Computed values

Within r2SCAN+rVV10, Be3P2 (space group P2_13) is found to have a unit cell volume of 266.2 Å³, a number of formula units Z of 4 and a volume per atom of 13.31 Å³.
Ca2GeO4 (space group P2_1/c) was studied in r2SCAN, where its unit-cell volume (28 atoms) equals 399.0 Å³ and its volume per atom equals 14.25 Å³.
HfOSe (space group P4/nmm) was studied in PBEsol, where its unit cell volume equals 85.73 Å³ and its number of atoms in the cell equals 6.
Within r2SCAN+rVV10, Sc2SiCl2 (space group P-3m1) is found to have a volume of the unit cell of 110.3 Å³ and a number of atoms in the cell of 5.
LaFCl2 (space group P63/mmc) was studied in rev-vdW-DF2, where its unit cell volume equals 192.1 Å³ and its number of formula units Z equals 2.
CdPbS2 (space group P3m1) was studied in PBE+D3(BJ), where its cell volume equals 121.5 Å³ and its number of atoms in the cell equals 4.
Rh2PdIn2S2 (space group C2/m) was studied in HSE06, where its unit cell volume equals 253.3 Å³ and its number of atoms in the cell equals 14.
pyrochlore Pt2In2O7 was studied in r2SCAN, where its cell volume (88 atoms) equals 997.9 Å³ and its volume per atom equals 11.34 Å³.
Within PBEsol, In4AlP5 (space group R3m) is found to have a cell volume (hexagonal axes) of 730.4 Å³, a number of formula units Z of 3 and a volume per atom of 24.35 Å³.
Ge2TeSeS2 (space group C2) was studied in r2SCAN+rVV10, where its cell volume equals 327.6 Å³, its number of formula units Z equals 2 and its volume per atom equals 27.30 Å³.
Ta2N (space group P-31m) was studied in LDA, where its unit cell volume (Z = 3) equals 116.4 Å³ and its volume per atom equals 12.93 Å³.
LiMgGa (space group Pnma) was studied in r2SCAN, where its unit cell volume equals 209.6 Å³ and its number of formula units Z equals 4.
Within PET-MAD-S 1.6 (machine-learned potential), LaLi2 (space group P6/mmm) is found to have a unit-cell volume (3 atoms) of 79.61 Å³.
Within r2SCAN, Mn3SiN (space group I4/mcm) is found to have a unit-cell volume of 228.4 Å³ and a number of atoms in the cell of 20.
Within WC, CaMgNCl (space group I-4m2) is found to have a volume of the unit cell (16 atoms) of 270.8 Å³ and a volume per atom of 16.93 Å³.
Within PET-OMat-S (machine-learned potential), Ga4Al2P3As3 (space group Cm) is found to have a unit-cell volume of 533.9 Å³ and a number of atoms in the cell of 24.
Ni2OTe (space group P3m1) was studied in PBEsol, where its unit cell volume (4 atoms) equals 59.03 Å³.
Within PBE, In2Ag3Ge2 (space group C2/m) is found to have a unit cell volume (14 atoms) of 286.2 Å³ and a volume per atom of 20.44 Å³.
Sc2CuSiN4 (space group P-6m2) was studied in PBE, where its conventional cell volume (Z = 1) equals 94.15 Å³.
RbSbF6 (space group R-3) was studied in LDA, where its cell volume V (hexagonal axes) equals 350.4 Å³ and its number of formula units Z equals 3.
MgTi2O4 (space group I41/a) was studied in r2SCAN+U, where its unit cell volume (28 atoms) equals 314.4 Å³ and its volume per atom equals 11.23 Å³.
YSn2 (space group Cmcm) was studied in r2SCAN, where its unit cell volume (12 atoms) equals 316.4 Å³.
Within PBEsol, Y3MnAl3SiGe (space group P-6) is found to have a unit-cell volume of 169.8 Å³ and a number of atoms in the cell of 9.
Hf2BiSb3 (space group Fmm2) was studied in MACE-MPA-0 (machine-learned potential), where its volume of the unit cell equals 590.5 Å³, its number of formula units Z equals 4 and its volume per atom equals 24.61 Å³.